Simulation summary

## orthorhombic magnesium manganese(III) oxide (Imma), 300 K
r2SCAN+U results
frequency below which heat is carried in 100 nm grains (50%): 113 cm-1
frequency below which heat is carried in 100 nm grains (90%): 304 cm-1

## GaO (P41212), at 600 K
DFT (r2SCAN) results
frequency below which heat is carried in 100 nm grains (50%): 64 cm-1
frequency below which heat is carried in 100 nm grains (90%): 219 cm-1

## rhombohedral Cs3(B12H12)I (R-3m), 300 K
DFT (r2SCAN) results
frequency below which heat is carried in 100 nm grains (50%): 40 cm-1

## α-gallium orthophosphate (P3121), 600 K
DFT (r2SCAN) results
frequency below which heat is carried in 100 nm grains (90%): 153 cm-1

## orthorhombic Al2GeO4F2 (Pnma), 300 K
DFT (r2SCAN) results
frequency below which heat is carried in 100 nm grains (50%): 122 cm-1
frequency below which heat is carried in 100 nm grains (90%): 322 cm-1

## monoclinic CuMg(SeO3)2 (C2/m), 300 K
DFT (r2SCAN) results
frequency below which heat is carried in 100 nm grains (50%): 79 cm-1
frequency below which heat is carried in 100 nm grains (90%): 244 cm-1

## BiSeI (Pnma), at 600 K
r2SCAN+rVV10 results
frequency below which heat is carried in 100 nm grains (50%): 30 cm-1
frequency below which heat is carried in 100 nm grains (90%): 84 cm-1

## rhombohedral NaSmS2 (R-3m), 300 K
DFT (r2SCAN) results
frequency below which heat is carried in 100 nm grains (50%): 76 cm-1
frequency below which heat is carried in 100 nm grains (90%): 145 cm-1

## hexagonal Ba3Sr3As4P2 (P-62m), 600 K
r2SCAN+rVV10 results
frequency below which heat is carried in 100 nm grains (50%): 53 cm-1
frequency below which heat is carried in 100 nm grains (90%): 103 cm-1

## triclinic SrWN3 (P1), 600 K
DFT (r2SCAN) results
frequency below which heat is carried in 100 nm grains (50%): 76 cm-1
frequency below which heat is carried in 100 nm grains (90%): 170 cm-1

## MgZnS2 (P3m1), at 300 K
DFT (r2SCAN) results
frequency below which heat is carried in 100 nm grains (50%): 87 cm-1
frequency below which heat is carried in 100 nm grains (90%): 153 cm-1

## triclinic CaFe2(P2O7)2 (P-1), 600 K
r2SCAN+U results
frequency below which heat is carried in 100 nm grains (50%): 91 cm-1
frequency below which heat is carried in 100 nm grains (90%): 512 cm-1

## AlRuO4 (P21/c), at 300 K
DFT (r2SCAN) results
frequency below which heat is carried in 100 nm grains (50%): 144 cm-1
frequency below which heat is carried in 100 nm grains (90%): 335 cm-1

## orthorhombic RbDy2Cl7 (Pnma), 300 K
r2SCAN+rVV10 results
frequency below which heat is carried in 100 nm grains (50%): 33 cm-1
frequency below which heat is carried in 100 nm grains (90%): 160 cm-1

## hexagonal Ba2Mn2Bi2O (P63/mmc), 600 K
r2SCAN+rVV10 results
frequency below which heat is carried in 100 nm grains (50%): 48 cm-1
frequency below which heat is carried in 100 nm grains (90%): 73 cm-1

## monoclinic LaBiO4 (P21/c), 300 K
DFT (r2SCAN) results
frequency below which heat is carried in 100 nm grains (50%): 62 cm-1
frequency below which heat is carried in 100 nm grains (90%): 171 cm-1